[r²SCAN] Sr3Al2TiO9 [P-3m1]: minimum aluminum–oxygen bond distance d_min = 1.90 Å, minimum titanium–oxygen bond distance d_min = 1.95 Å, minimum strontium–oxygen bond distance d_min = 2.71 Å
[r²SCAN] Nd4O4Se3 [Amm2]: minimum neodymium–oxygen bond distance d_min = 2.31 Å, first-neighbor distance r(Se–Se) = 2.48 Å
[r²SCAN] Y2AgP2O [C2/m]: minimum yttrium–oxygen bond distance d_min = 2.21 Å, first-neighbor distance r(P–P) = 2.24 Å, minimum silver–phosphorus bond distance d_min = 2.47 Å
[r2SCAN+rVV10] Sr6P3N [R-3]: minimum strontium–nitrogen bond distance d_min = 2.61 Å, minimum strontium–phosphorus bond distance d_min = 3.00 Å